Calculated properties

crystal	symmetry	functional	smallest principal electron effective mass [m_0]	maximum electron effective mass m*$_e$,max over all directions [m_0]	m$_e$* (DOS) [m_0]	conduction-band effective DOS at room temperature [per cm³]	effective mass of a hole (m*$_h$) [m_0]	smallest principal hole effective mass [m_0]
NiVO$_4$	C2/m, #12	HSE	0.28	5.6	0.82	1.9e+19	4.0	2.8